DFT results

Formula & Symmetry & Method & ρ_calc [g cm⁻³] & Decomposition energy (negative if stable) [meV atom⁻¹] & Cohesive energy of the solid [eV per atom] & DOS at E_F [per eV per atom] \\
\hline
MnAlSi & I4mm, #107 & DFT-r2SCAN & 5.08 & 37 & 4.11 & 0.11 \\
SrLa5Ni2N6 & P4/nmm, #129 & DFT-r2SCAN & 6.58 & 20 & 5.47 & 0.39 \\